a-Ta$_{0.39}$Ti$_{0.33}$Zr$_{0.28}$O$_{2.2}$; r2SCAN+rVV10 (remark: a learned potential made the glass); mean Born charge of O -2.56 e; mean Born charge of Ta 6.25 e; mean Born charge of Ti 4.99 e; mean Born charge of Zr 5.58 e
Cu$_{2}$LiCsI$_{4}$ (I222, orthorhombic); r2SCAN+rVV10 shifted to the HSE06 gap; photon energy at which the direct absorption coefficient reaches 1 μm⁻¹ 4.26 eV; calculated blueshift of the absorption onset from the bandgap 0.42 eV; photon energy at which the direct absorption coefficient reaches 10 μm⁻¹ 4.26 eV; α$_{direct}$ at λ = 589 nm 0.00 per μm; η$_{max}$ of an ideal 0.5 μm thick solar cell (direct transitions only) 0.0 %
Lu$_{4}$Te$_{4}$O$_{26}$S$_{4}$ (P$\bar{1}$, triclinic); r²SCAN; conduction-band effective mass along c 0.51 m₀; m$_{e}$* (3° from [100]) 4.0 m₀; electron effective mass at 2° from the normal to the ac plane 15 m₀
TaTi$_{2}$GeSi$_{5}$ (C2, monoclinic); PET-MAD-S 1.6 (machine-learned potential); lowest zone-center optical phonon frequency (negative if imaginary) 135.7 cm⁻¹
BaBiCuSe3 (P21/m); r2SCAN+rVV10 and r2SCAN; Fröhlich coupling constant α for electrons 1.35; polaron binding energy E$_{pol}$ (electron) 28 meV; Fröhlich polaron coupling constant for holes 3.19; binding energy of the hole polaron 67 meV; average LO phonon energy 20 meV
Zr5Sn2C3 (R-3m); r²SCAN; absorption cross section per particle volume (C$_{abs}$/V) for a small sphere immersed in water, 400 to 700 nm 14 μm²/μm³; absorption cross section per particle volume (C$_{abs}$/V) for a small sphere immersed in water, 700 to 1350 nm 6.3 μm²/μm³
MgO (Fm-3m); PBEsol; a-axis lattice constant 4.215 Å; ρ 3.576 g cm⁻³; average distance from each atom to its closest neighbor 2.107 Å; mean interatomic distance between magnesium and its 6 nearest neighbouring atoms 2.107 Å; vs measured: a = 4.213 Å (face-centred cubic), density 3.56 g/cm³ (periclase, synthetic)
Ga$_{8}$Pt$_{2}$Co$_{3}$ (Cmmm, orthorhombic); r²SCAN; mean Bader atomic volume of cobalt 13.0 Å^3; mean Bader atomic volume of platinum 22.8 Å^3; mean Bader atomic volume of gallium 13.6 Å^3
CaFe2O4 (Pmmn); r2SCAN+U shifted to the HSE06 gap; RI (long-wavelength limit) 2.03; ion-clamped dielectric constant 4.12; refractive index at a wavelength of 589 nm 2.11; long-wavelength Δn 0.121; 589 nm birefringence 0.152; photon energy at which the direct absorption coefficient reaches 1 μm⁻¹ 3.74 eV
AlNi$_{3}$Ti$_{2}$ (Cmmm, orthorhombic); r²SCAN; ε″ (interband, 0.5 eV) 83; ε″ (interband, 0.75 eV) 39; ε″ (interband, 1 eV) 30; ε″ (interband, 1.25 eV) 18; ε″ (interband, 1.5 eV) 15; ε″ (interband, 2 eV) 12
Y$_{6}$Ge$_{2}$AsSe$_{3}$ (C2/m, monoclinic); r2SCAN+rVV10; reflectance at 450 nm 32 %; reflectance at 550 nm 33 %; reflectance at 633 nm 35 %; reflectance at 650 nm 35 %
Ga$_{2}$NiS$_{4}$ (C2, monoclinic), at 600 K; r²SCAN; lattice contribution to the thermal conductivity 1.9 W/m-K; lattice thermal conductivity without isotope scattering 1.9 W/m-K; polycrystalline lattice thermal conductivity (100 nm grain size) 1.5 W/m-K; phonon thermal diffusivity D$_{ph}$ 0.98 mm²/s; heat capacity at constant volume (C$_{v}$) 1.96 MJ/(m³ K); anharmonic phonon linewidth as a percentage of phonon frequency (weighted by heat capacity) 3.2